First-principles data

DFT-r2SCAN gives monoclinic LaY4Sc (space group C2/m, No. 12) a second-order elastic constant C44 of 32.7 GPa, a second-order elastic constant C55 of 20.4 GPa, a second-order elastic constant C66 of 33.5 GPa, a second-order elastic constant C15 of 11.0 GPa, a second-order elastic constant C25 of 5.3 GPa and a second-order elastic constant C35 of -12.0 GPa.

DFT-HSE06 predicts that NdPdAs (space group P63/mmc) has an intrinsic a-axis conductivity per unit relaxation time (σa/τ) at room temperature of 90 ×10¹⁸ per Ω m s, an intrinsic a-axis conductivity per unit relaxation time (σa/τ) at T = 600 K of 95 ×10¹⁸ per Ω m s, an intrinsic a-axis conductivity per unit relaxation time (σa/τ) at T = 900 K of 100 ×10¹⁸ per Ω m s, a c-axis electrical conductivity per relaxation time σ/τ of the undoped material at room temperature of 30 ×10¹⁸ per Ω m s, a c-axis electrical conductivity per relaxation time σ/τ of the undoped material at 600 K of 35 ×10¹⁸ per Ω m s and a c-axis electrical conductivity per relaxation time σ/τ of the undoped material at 900 K of 40 ×10¹⁸ per Ω m s.

r²SCAN+rVV10 predicts that monoclinic C8H6Cl3NO (space group Pc, No. 7) has a ΔE_hull of 240 meV per atom, a cohesive energy of the solid of 4.82 eV atom⁻¹ and a density of 1.81 g cm⁻³.

DFT-r2SCAN gives orthorhombic Sc2Ni3 (space group Immm, No. 71) a free-carrier plasma energy without interband screening of 3.72 eV, a lowest of the three principal unscreened plasma energies of 2.97 eV, a lowest plasmon frequency of 11.05 eV, a Q_LSP (−ε′/ε″) at 633 nm of 0.14, a total solar absorptance of an opaque surface of 41 % and a luminous transmittance T_lum for a 10 nm thin film of 23 %.

Boltzmann equation in r²SCAN, with Ca's mass set to 24.3 gives trigonal CaMg2N2 (space group P-3m1, No. 164) (temperature: 300, mass of: Ca, mass: 24.3) an average lattice thermal conductivity at room temperature (BTE, r2SCAN) with the atomic mass of one element changed of 17.59 W/(m·K), a lattice thermal conductivity along the most conductive direction at room temperature (BTE, r2SCAN, atomic mass of one element changed) of 18.13 W/(m·K), a lowest directional κL at room temperature (r2SCAN, phonon BTE, mass of one element altered) of 16.50 W/(m·K), a κL,max/κL,min at room temperature (r²SCAN, BTE, mass of one element modified) of 1.10, an orientationally averaged lattice thermal conductivity κl at room temperature with monoisotopic elements and mass substitution on one species (Peierls–Boltzmann equation, r2SCAN) of 18.17 W/(m·K) and a mean relative phonon linewidth at room temperature (BTE, r2SCAN, one element's mass changed) of 1.59 %.

r²SCAN+rVV10 predicts that monoclinic RbHBrF (space group Cm, No. 8) has an electron band mass of 0.41 m_0.

DFT-HSE06 gives monoclinic MgC2 (space group C2/m, No. 12) a unit-cell edge length a of 6.577 Å, a unit cell dimension b of 3.432 Å, a unit-cell edge length c of 6.655 Å, a density of 2.218 g cm⁻³, a mean nearest-neighbour distance of 1.566 Å and a mean interatomic distance between magnesium and its 9 nearest neighbouring atoms of 2.473 Å. As measured, MgC2 (tetragonal, ThC2 type) has a density of 2.07 g/cm³ (X-ray).

DFT-r2SCAN gives trigonal CuScS2 (space group P3m1, No. 156) a gravimetric heat capacity at constant volume (298 K) of 0.524 J g⁻¹ K⁻¹.